r2SCAN+rVV10 gives Bi1 P1 S4 (Ibca) a position of the hole polaron level relative to the valence band edge of 1.02 eV and a hole self-trapping energy of 0.22 eV.